Calculated properties

Crystal  Symmetry  Method  Cell volume V (hexagonal axes) [Å³]  Number of atoms in the cell
Li₆CoBr₆Cl₂  R-3m  r²SCAN+U  931.5  45